Q: What does r2SCAN meta-GGA give for Sn2AgPt9 (P4/mmm, No. 123)?
A: The absorption of a small sphere in water (400 to 700 nm) is 12 μm²/μm³ and the absorption of a small sphere in water (700 to 1350 nm) is 3.3 μm²/μm³.

Task: estimate the DFT-LDA result for Pb2Sn2Ni (Immm, No. 71).
Answer: theoretical band gap 0.0 eV

Q: What does DFT (PBEsol) give for CuLu3SiSe7 (P63, No. 173)?
A: The formation energy is -1.2 eV per atom.

Q: What does r2SCAN meta-GGA give for RuZnLaSrO6 (Pc, No. 7) (at 600 kelvin)?
A: The frequency below which heat is carried in 100 nm grains (50%) is 59 cm-1 and the frequency below which heat is carried in 100 nm grains (90%) is 242 cm-1.

Task: estimate the r2SCAN meta-GGA result for In2Au7Sr2 (C2/m, No. 12).
Answer: interband ε2 (0.5 eV) 85, interband ε2 (0.75 eV) 62, interband ε2 (1 eV) 39, interband ε2 (1.25 eV) 26, interband ε2 (1.5 eV) 18 and interband ε2 (2 eV) 11

Task: estimate the HSE06 with spin–orbit coupling result for p-type carriers in LiN3 (C2/m, No. 12).
Answer: highest power factor over relaxation time (300 K) 11 ×10¹⁰ W/(m K² s), highest power factor over relaxation time (600 K) 36 ×10¹⁰ W/(m K² s) and highest power factor over relaxation time (900 K) 62 ×10¹⁰ W/(m K² s)

Task: estimate the N12 result for MnNi2 (C2/m).
Answer: density of states within about 0.4 eV of the Fermi level 1.212 states/eV per atom and largest spin moment on one atom 2.914 μB

Task: estimate the r2SCAN meta-GGA result for HgCuCs2F6 (I4/mmm, No. 139).
Answer: hole mass (in the ab plane) 4.8 m_e and hole mass (along c) 3.1 m_e

Task: estimate the r2SCAN meta-GGA result for AlGaY2C (P4/mmm, No. 123).
Answer: lattice constant a 4.970 Å, lattice constant c 3.902 Å, density 4.936 g/cm³ and mean distance to the nearest neighbour 2.406 Å

Task: estimate the HSE06 hybrid DFT result for ReFe3Sr4O12 (Im-3m, No. 229).
Answer: theoretical band gap 1.5 eV

Q: What does r²SCAN+rVV10 shifted to the HSE06 gap give for RbAgPdCl6 (P312)?
A: The onset of direct absorption at 10 per μm is 1.84 eV and the efficiency of an ideal solar cell 0.5 μm thick by direct absorption is 14.8 %.

Task: estimate the PET-MAD-S 1.6+D3(BJ) (machine-learned potential) result for AgInTeS (I212121) (+2% uniaxial strain along [100], other dimensions held).
Answer: energy relative to the unstrained cell 1.737 meV/atom and uniaxial stress, positive in tension 0.980 GPa

Task: estimate the HSE06 with spin–orbit coupling result for Hg0.6875Cd0.3125Te/Hg0.375Cd0.1875Mg0.4375Te on CdTe(001).
Answer: electron barrier from the first layer into the second 0.704 eV, hole barrier from the first layer into the second 0.399 eV, theoretical first layer's gap 0.105 eV and theoretical second layer's gap 1.21 eV

Task: estimate the r2SCAN meta-GGA result for AlGa3 (Cmmm, No. 65).
Answer: reflectance (450 nm) 94 %, reflectance (550 nm) 94 %, reflectance (633 nm) 95 % and reflectance (650 nm) 95 %

Task: estimate the HSE06 with spin–orbit coupling result for electrons in AgBF4 (Pnma).
Answer: highest power factor over relaxation time (900 K) 17 ×10¹⁰ W/(m K² s)

Task: estimate the r²SCAN with HSE06 band edges result for a vacant Sn site (Va_Sn) in SnZn2SiN4 (Pmn21, No. 31).
Answer: unpaired electrons (charge +3) 1, unpaired electrons (charge +2) 0.00, unpaired electrons (charge 0) 0.00, unpaired electrons (charge -1) 3, unpaired electrons (charge -2) 2 and unpaired electrons (charge -3) 1

Q: What does DFT (PBEsol) give for Zn2Pb2SSe3 (R3m, No. 160)?
A: The volume is 28 Å³ per atom.

Q: What does r2SCAN meta-GGA give for TiRb2Si3O9 (P63/m, No. 176)?
A: The hole mass (in the ab plane) is 6.7 m_e and the hole mass (along c) is 2.6 m_e.

Q: What does TM give for Pb5SSe3Te (R3m, No. 160) (remark: doubtful)?
A: The hole mass (harmonic mean over directions) is 0.147 m_e.

Task: estimate the r2SCAN meta-GGA result for Nb3CTe3 (P21/m, No. 11).
Answer: formation energy -0.5 eV per atom

Task: estimate the r²SCAN+rVV10 result for SrLaPd2Sb2 (P63/mmc).
Answer: formation energy -1.1 eV per atom

Q: What does r2SCAN meta-GGA give for Sr2Mg3F10 (C2/m)?
A: The mean Bader charge (Sr) is 1.75 e, the mean Bader charge (Mg) is 1.79 e and the mean Bader charge (F) is -0.89 e.

Task: estimate the r²SCAN+rVV10 result for AcCuCl4 (I41/a).
Answer: energy above hull 52 meV/atom, cohesive energy 4.34 eV/atom, density 4.74 g/cm³ and formation energy with spin-orbit coupling -2.129 eV/atom

Task: estimate the DFT (PBEsol) result for a neutral H interstitial in Sc4Pd2AgIn (R-3m) (32-atom cell).
Answer: density of states within about 0.4 eV of the Fermi level 0.790 states/eV per atom